First-principles data

crystal  symmetry  method  remark  energy of mixing ΔE_mix (reference states: NaAgC2N2 and KAgC2N2, both in space group R-3m) [meV atom⁻¹]
KNaAg2C4N4  P2/m  HSE06  doubtful: it includes the strain energy of another functional's geometry  5.274